Computed values

When Li2Pt3S4 (lithium platinum sulfide) [Immm] is calculated with HSE06, the calculated band-gap energy is 1.5 eV.

When the (101) surface of PaBr4 [I41/amd] (5.9 Å film) is calculated with PBEsol, the calculated band-gap energy is 0.0 eV.